DFT results

1. YScNiZn (F-43m): r²SCAN ΔE_hull 84 meV per atom, atomization energy per atom 3.91 eV/atom, N(EF) 0.59 per eV per atom, Sommerfeld constant without mass enhancement 5.56 mJ/(mol K²), density 5.66 g/cm³
2. Co4CuGa5 (P4/mmm): r²SCAN ΔE_hull 35 meV per atom, atomization energy per atom 3.85 eV/atom, N(EF) 0.31 per eV per atom, Sommerfeld constant without mass enhancement 7.3 mJ/(mol K²), density 9.00 g/cm³